Calculated properties

| Crystal | Symmetry | Functional | Result |
|---|---|---|---|
| Pd3Cu | R-3m | r2SCAN | unit-cell volume (hexagonal axes, 12 atoms) 170.4 Å³ |
| Ba3RuO5 | P21/m | r2SCAN | unit-cell volume (18 atoms) 304.4 Å³ |
| CrMn2AlB4 | Pmmm | PBEsol | unit-cell volume (Z = 1) 66.72 Å³ |
| LiLuTl2 | Fm-3m | r2SCAN | unit-cell volume (Z = 4) 373.3 Å³ |
| CH2N4 | P1 | HSE06+D3(BJ) | unit-cell volume (Z = 1) 74.68 Å³ |
| Ge3Si5C4 | Pm | PET-MAD-S 1.6 (machine-learned potential) | unit-cell volume (12 atoms) 163.2 Å³ |
| FeCo2Al | Fm-3m | MACE-MPA-0 (machine-learned potential) | unit-cell volume (16 atoms) 187.2 Å³ |
| Fe4Zn | R-3m | r2SCAN | unit-cell volume (hexagonal axes, Z = 3) 180.4 Å³ |